Crystal  Symmetry  Case  Theory  Lowest energy found at a separation of 4.5 Å relative to the nearest-neighbor pair (charge state 0) [eV]
wurtzite GaN  P63mc  Sc on Ga's site next to Sc on Ga's site  r²SCAN  0.01